Simulation summary

[DFT (r2SCAN)] AlZn2Ni [Pmmn]: Zn quadrupolar coupling magnitude = 2.50 MHz, highest-frequency Zn NQR line = 0.695 MHz, aluminum electric field gradient (Vzz) = 1.01 ×10²¹ V/m², EFG asymmetry parameter η at the Al site = 0.52, Al quadrupolar coupling magnitude = 3.57 MHz, highest-frequency Al NQR line = 1.02 MHz